CaZnO2 (No. 33), La_Ca defect by DD-RSH-CAM => transition level above valence band (+1/0) 5.42 eV, transition level below conduction band (+1/0) 0.07 eV
Sn6As2Te3Se (C2/m) by r²SCAN+rVV10 => interband ε2 (3 eV) 16, interband ε2 (5 eV) 3.1